Calculated properties

Sr$_{4}$SiAs$_{4}$ [#137] | r2SCAN+rVV10 | energy separation between the two highest valence bands: 0.00 eV
I-42d CuGaS2(110) on F-43m GaP(110) | r2SCAN+rVV10 with dielectric-dependent hybrid r2SCAN band edges | E$_{v}$(CuGaS$_{2}$) - E$_{v}$(GaP): -0.08 eV
PtRh$_{3}$Mn [#11] | r2SCAN | largest sphere-integrated spin magnetisation: 3.77 μ_B
Mg2TiO4 [P4122] | r2SCAN | average volume of magnesium atoms by Bader partitioning: 4.9 Å^3 | average volume of titanium atoms by Bader partitioning: 6.8 Å^3 | average volume of oxygen atoms by Bader partitioning: 14.6 Å^3